Computed values

Q: What does r2SCAN+rVV10 give for orthorhombic BeAsBr (Cmcm, no. 63)?
A: The mean Bader charge (Be) is 1.63 e, the mean Bader charge (As) is -0.81 e and the mean Bader charge (Br) is -0.82 e.

Task: estimate the r2SCAN+rVV10 result for orthorhombic sodium uranium selenide NaU$_{2}$Se$_{6}$ (Immm, no. 71).
Answer: mean Bader charge (Na) 0.88 e, mean Bader charge (U) 1.97 e and mean Bader charge (Se) -0.80 e